First-principles data

rock-salt EuO by r2SCAN+D4 → formation energy -3.09 eV/atom [lab value: formation enthalpy -587.4 kJ/mol (rock-salt, 298 K)]
ordered Cd0.25Zn0.75Se (space group P-43m) by r²SCAN (remark: without LO-TO splitting) → highest zone-center phonon 206 cm-1
Zn3STe2 (space group P3m1), +1% uniaxial strain along [1-100], other dimensions held by r²SCAN → electron effective mass 0.17 m_e
TeSO4 (space group Cc), neutral lithium in an interstitial position, 24-atom supercell, referenced to the pure elements by LDA (remark: doubtful: it includes the strain energy of another functional's geometry) → formation energy -1.31 eV
ZnIn4Ga(100) slab (space group I422), 2 In termination above 2 In by r²SCAN → work function 4.11 eV
rhombohedral BiAlO3(11-20) on a tetragonal CuGaS2(110) substrate by r2SCAN+rVV10 → shortest distance across 1.84 Å
Ag2ZnSiTe4 (space group I-4), temperature: 300 K by r2SCAN+rVV10 → lattice thermal conductivity within one 100 nm grain (a) 0.79 W/(m K), lattice thermal conductivity within one 100 nm grain (b) 0.79 W/(m K), lattice thermal conductivity within one 100 nm grain (c) 0.65 W/(m K)
FeOF (space group Pmn21) by r2SCAN+U → magnetic moment 0.00 μB/atom
LaTaIr (space group P4/nmm) by r²SCAN → mean interband ε2 from 800 to 2500 nm 21
Zr3VF15 (space group R-3c) by r2SCAN+U → energy above hull 2 meV/atom, density 4.44 g/cm³
Pu3BrCl7 (space group P3m1) by r2SCAN+rVV10 → calculated whole band gap of the insulating spin 5.62 eV
LiBaLaBr6 (space group P-31c) by r2SCAN+rVV10 → quadrupole coupling size (Ba) 0.438 MHz, highest NQR line (Ba) 0.219 MHz, field gradient Vzz (La) 1.71 ×10²¹ V/m², field gradient's asymmetry (La) 0.00, quadrupole coupling size (La) 8.51 MHz, highest NQR line (La) 1.82 MHz
PdV2Se2S4 (space group C2/m) by r2SCAN+rVV10 → unscreened plasma energy of free electrons 2.10 eV, least unscreened plasma energy over polarisations 0.59 eV, lowest plasmon 7.36 eV, sunlight absorbed by an opaque piece 58 %, daylight through a 10 nm film 33 %, width of hyperbolic range 0.08 eV
Ga2SiS (space group I-42d) by r²SCAN → refractive indices for light polarised (across c) 3.154, refractive indices for light polarised (along c) 3.279
chalcopyrite AgGaS2 by AM05 → longitudinal speed of sound 4.58 km/s, transverse speed of sound 2.21 km/s, Debye temperature 265 K [lab value: Debye temperature 255 K (T → 0 K)]
orthorhombic SiSe2 (space group Ibam) by HSE → calculated least direct gap 2.85 eV, calculated band gap with spin-orbit coupling 2.64 eV [lab value: SiSe2 (phase not stated): band gap 2.4 eV]
tetragonal GeO2, germanium monovacancy by PBE0 (remark: the host may rearrange around v_Ge(-1); v_Ge can rearrange into a lower defect) → transition level above valence band (-1/-2) 2.14 eV
Li3BP2O8 (space group P-1), temperature: 600 K by r²SCAN → frequency below which heat is carried (50%) 71 cm-1, frequency below which heat is carried (90%) 632 cm-1
AgCu2PS4 (space group Pmn21) by r²SCAN (remark: signs depend on the cell's orientation) → ions' part of the Pockels coefficient (r33) 0.83 pm/V, ions' part of the Pockels coefficient (r23) -0.90 pm/V, ions' part of the Pockels coefficient (r42) -0.55 pm/V, ions' part of the Pockels coefficient (r13) -0.56 pm/V, ions' part of the Pockels coefficient (r51) -0.53 pm/V
eta-carbide-type Ti3Cu3O by r²SCAN → mean linear thermal expansion at 300 K 9.4 ppm/K, mean linear thermal expansion from 300 to 1000 K 10.0 ppm/K, fully quasi harmonic thermal expansion at 300 K 9.8 ppm/K, electrons part of thermal expansion -0.2 ppm/K, mean Gruneisen parameter at 300 K 1.52, thermal pressure at 300 K 4.6 MPa/K
RbErS2 (space group R-3m) by r2SCAN+rVV10 → hole mass (in the ab plane) 0.60 m_e, hole mass (along c) 4.5 m_e
BiGaO3 (space group P4mm) by HSE → calculated band gap 2.96 eV
cubic Dy2O3, phosphorus on the oxygen site by r2SCAN with HSE06 band edges (remark: further charges may be stable; 4f levels left out) → transition level above valence band (+3/+1) 2.31 eV, transition level below conduction band (+3/+1) 3.17 eV, transition level above valence band (+1/-1) 3.38 eV, transition level below conduction band (+1/-1) 2.10 eV
Mg30NiTiO32 (space group P4/mmm) by r2SCAN+U shifted to the HSE06 gap → refractive index at long wavelengths 1.72, electronic permittivity 2.97, refractive index at 589 nm 1.74, birefringence at long wavelengths 0.055, birefringence at 589 nm 0.071, onset of direct absorption at 1 per μm 3.56 eV